First-principles data

1. Sc₄Co₃Au [P4/mmm]: r2SCAN meta-GGA E_hull 2 meV atom⁻¹, E_coh 4.66 eV/atom, density of states at the Fermi energy 0.38 per eV per atom, bare electronic specific heat coefficient γ 7.12 mJ/(mol K²), density 6.95 g cm⁻³, formation enthalpy with spin-orbit coupling -0.458 eV/atom
2. LaYAu₂Bi₄ [P4mm]: r2SCAN+rVV10 E_hull 58 meV atom⁻¹, E_coh 3.95 eV/atom, density of states at the Fermi energy 0.37 per eV per atom, bare electronic specific heat coefficient γ 6.88 mJ/(mol K²), density 11.35 g cm⁻³, formation enthalpy with spin-orbit coupling -0.638 eV/atom
3. Fe₂RuIr₉ [P4/mmm]: r2SCAN meta-GGA E_hull 7 meV atom⁻¹, E_coh 6.73 eV/atom, density of states at the Fermi energy 0.77 per eV per atom, bare electronic specific heat coefficient γ 21.7 mJ/(mol K²), density 19.37 g cm⁻³, formation enthalpy with spin-orbit coupling -0.087 eV/atom
4. Y₂Zn [I4/mmm]: r2SCAN meta-GGA E_hull 28 meV atom⁻¹, E_coh 3.48 eV/atom, density of states at the Fermi energy 0.81 per eV per atom, bare electronic specific heat coefficient γ 5.70 mJ/(mol K²), density 5.11 g cm⁻³
5. ThPS [P4/nmm]: r2SCAN meta-GGA E_hull 30 meV atom⁻¹, E_coh 5.86 eV/atom, density of states at the Fermi energy 0.31 per eV per atom, bare electronic specific heat coefficient γ 2.22 mJ/(mol K²), density 7.55 g cm⁻³, formation enthalpy with spin-orbit coupling -1.756 eV/atom
6. Sc₅InGa₂ [I4/mcm]: r2SCAN meta-GGA E_hull 12 meV atom⁻¹, E_coh 4.10 eV/atom, density of states at the Fermi energy 0.56 per eV per atom, bare electronic specific heat coefficient γ 10.64 mJ/(mol K²), density 4.54 g cm⁻³
7. CrMn2Co [P4/mmm]: r2SCAN meta-GGA E_hull 12 meV atom⁻¹, E_coh 3.83 eV/atom, density of states at the Fermi energy 0.23 per eV per atom, bare electronic specific heat coefficient γ 2.20 mJ/(mol K²), density 7.28 g cm⁻³